Calculated properties

HSE06 predicts that a neutral Na interstitial in Na5H4F (R-3m) (30-atom cell) has a calculated gap between filled and empty levels of 0.000 eV. HSE06 predicts that β1-potassium hexafluorouranate(IV) has a calculated gap between filled and empty levels of 3.490 eV and a largest spin moment on one atom of 1.699 μB.